Calculated properties

Within r²SCANh, YSc3O6 [Ia-3] is found to have a calculated band gap of 5.12 eV.